First-principles data

We ran r²SCAN on Ni₃Ir (Pmm2, orthorhombic) and found that its width of the photon-energy range with hyperbolic dispersion is 0.00 eV and its average interband contribution to Im(ε) in the 800–2500 nm range is 60.
We ran r²SCAN on NdBi₂O₄I (P4/mmm, tetragonal) (remark: 4f levels left out) and found that its dE_g/dP is 95.2 meV/GPa, its calculated band gap volume deformation potential is -5.95 eV, its calculated slope of the minimum direct gap vs. ln(V/V0) is -6.53 eV and its hydrostatic bulk modulus is 62.5 GPa.
We ran r²SCAN on BaMgPF (P4/nmm, tetragonal) and found that its rms vibrational amplitude of barium along a single axis at T = 0 K is 0.039 angstrom, its rms vibrational amplitude of magnesium along a single axis at T = 0 K is 0.056 angstrom, its rms vibrational amplitude of phosphorus along a single axis at T = 0 K is 0.052 angstrom and its rms vibrational amplitude of fluorine along a single axis at T = 0 K is 0.066 angstrom.
We ran PBEsol+DMFT on FePt₂Ag (P4/mmm, tetragonal) and found that its highest long-lived on-site d-electron moment in the paramagnetic (PM) phase is 2.674 Bohr magnetons and its largest instantaneous d-shell magnetic moment is 2.881 Bohr magnetons.
When the (112̄0) surface of LaRu (P6₃/mmc, hexagonal) (4.9 Å film) is calculated with PBEsol+DMFT, the calculated bandgap energy is 0.00 eV.
When MgMnAs2O7 (P21/c) is calculated with r2SCAN+U, the number of 3d electrons per manganese atom in filled states is 5.1, the occupied Mn 3d band centre relative to the VBM is -2.17 eV, the number of 4s electrons per arsenic atom in filled states is 0.5, the occupied As 4s band centre relative to the VBM is -9.95 eV, the number of 4p electrons per arsenic atom in filled states is 1.2 and the occupied As 4p band centre relative to the VBM is -6.15 eV.
We ran G0W0 from r2SCAN on Ba4Zr3O10 (I4/mmm) and found that its offset of the lowest direct bandgap above the fundamental bandgap in one-shot GW before excitonic corrections is 0.23 eV.
We ran r²SCAN on B2 MgPd (remark: elastically unstable) and found that its D_calc is 6.91 g/cm³.